Q: What does AM05 give for stannite Cu2ZnSiTe4 in I-42m ((110) plane strained biaxially by +3%)?
A: The strain energy Es is 14.79 meV/atom and the mean in-plane stress σ∥ (positive = tensile) is 2.957 GPa.

Task: estimate the MACE-MPA-0 (machine-learned potential) result for ScZnRhO4 in Imma ((100) plane strained biaxially by -0.75%).
Answer: strain energy Es 0.906 meV/atom and mean in-plane stress σ∥ (positive = tensile) -1.649 GPa

Task: estimate the SevenNet-l3i5 (machine-learned potential) result for PtRhNiAl3 in P4mm (+1.2% strain applied along the [110] axis).
Answer: strain energy Es 0.478 meV/atom and longitudinal stress in uniaxial tension (+) or compression (−) 0.967 GPa

Task: estimate the r²SCAN+D3(BJ) result for TlSiS3 in P-31m ((0001) plane strained biaxially by +1%).
Answer: strain energy Es 1.850 meV/atom and mean in-plane stress σ∥ (positive = tensile) 1.284 GPa

Q: What does PET-MAD-S 1.6 (machine-learned potential) give for BaCuAs2 in Cmcm ((001) plane strained biaxially by -0.5%)?
A: The strain energy Es is 0.409 meV/atom and the mean in-plane stress σ∥ (positive = tensile) is -0.580 GPa.

Task: estimate the DFT-PBEsol result for lanthanum yttrium oxide in R-3 ((11-20) plane strained biaxially by +0.75%).
Answer: strain energy Es 0.919 meV/atom and mean in-plane stress σ∥ (positive = tensile) 1.236 GPa

Task: estimate the DFT-r2SCAN result for 21R-silicon carbide (+3.6% strain along the [1-100] axis, no transverse cell relaxation).
Answer: strain energy Es 20.73 meV/atom and longitudinal stress in uniaxial tension (+) or compression (−) 17.39 GPa

Task: estimate the MACE-MPA-0 (machine-learned potential) result for HgZnSeS in Cc (-1.2% strain applied along the [010] axis).
Answer: strain energy Es 0.588 meV/atom and longitudinal stress in uniaxial tension (+) or compression (−) -0.626 GPa

Q: What does DFT-PBEsol give for Ca2H3Br in P-3m1 (-0.8% uniaxial strain along [0001])?
A: The strain energy Es is 0.239 meV/atom and the longitudinal stress in uniaxial tension (+) or compression (−) is -0.666 GPa.

Q: What does PET-OMat-S (machine-learned potential) give for AgCuInGaSe4 in I-4 (+3% biaxial strain in the (100) plane)?
A: The strain energy Es is 7.174 meV/atom and the mean in-plane stress σ∥ (positive = tensile) is 1.487 GPa.

Q: What does SevenNet-0+D3(BJ) (machine-learned potential) give for WSSe in R3m ((0001) plane strained biaxially by +1%)?
A: The strain energy Es is 2.821 meV/atom and the mean in-plane stress σ∥ (positive = tensile) is 2.401 GPa.

Q: What does WC give for Li3ClI2 in Imm2 (-0.75% biaxial strain in the (001) plane)?
A: The strain energy Es is 0.128 meV/atom and the mean in-plane stress σ∥ (positive = tensile) is -0.101 GPa.

Task: estimate the DFT-r2SCAN result for Cd4Zn2Se2Te3S in P1 (+2% biaxial strain in (100), no Poisson relaxation).
Answer: strain energy Es 8.070 meV/atom and mean in-plane stress σ∥ (positive = tensile) 2.131 GPa

Q: What does PET-OMAD-S+D3(BJ) (machine-learned potential) give for As4S3O in P1 ((001) plane strained biaxially by +3%)?
A: The strain energy Es is 9.249 meV/atom and the mean in-plane stress σ∥ (positive = tensile) is 2.440 GPa.

Task: estimate the rev-vdW-DF2 result for WSTe in R3m ((0001) plane strained biaxially by -1%).
Answer: strain energy Es 2.965 meV/atom and mean in-plane stress σ∥ (positive = tensile) -2.171 GPa

Task: estimate the DFT-r2SCAN result for In2Ga5P6Sb in R3m (+2.25% biaxial strain in the (0001) plane).
Answer: strain energy Es 11.05 meV/atom and mean in-plane stress σ∥ (positive = tensile) 3.406 GPa

Task: estimate the DFT-PBEsol result for indium niobate in Pnc2 ((001) plane strained biaxially by -2.4%).
Answer: strain energy Es 12.03 meV/atom and mean in-plane stress σ∥ (positive = tensile) -6.609 GPa

Q: What does GFN1-xTB (tight binding) give for tungsten triselenide in Pm-3m ((001) plane strained biaxially by +2.4%)?
A: The strain energy Es is 20.21 meV/atom and the mean in-plane stress σ∥ (positive = tensile) is 4.277 GPa.

Q: What does WC give for cubic zinc telluride (strained +1.5% in shear between [001] and [110])?
A: The strain energy Es is 0.620 meV/atom and the stress in shear is 0.442 GPa.

Q: What does DFT-r2SCAN give for Mg3Nb6O11 in P-3m1 ((10-10) plane strained biaxially by +1.5%)?
A: The strain energy Es is 5.649 meV/atom and the mean in-plane stress σ∥ (positive = tensile) is 5.313 GPa.

Task: estimate the PET-OMAD-S (machine-learned potential) result for BaNiSn3 in I4mm (+2% biaxial strain in (001), no Poisson relaxation).
Answer: strain energy Es 8.126 meV/atom and mean in-plane stress σ∥ (positive = tensile) 2.483 GPa

Q: What does DFT-r2SCAN give for Ti4Ni4In2BiSb in I-4 (-1% biaxial strain in the (001) plane)?
A: The strain energy Es is 2.823 meV/atom and the mean in-plane stress σ∥ (positive = tensile) is -2.628 GPa.

Task: estimate the HISS+SOC result for Pb4Se2STe in Cm (-1% strain applied along the [001] axis).
Answer: strain energy Es 0.376 meV/atom and longitudinal stress in uniaxial tension (+) or compression (−) 0.341 GPa

Q: What does DFT-PBEsol give for Cs2AuCl in Cmcm ((001) plane strained biaxially by +1.2%)?
A: The strain energy Es is 0.823 meV/atom and the mean in-plane stress σ∥ (positive = tensile) is 0.271 GPa.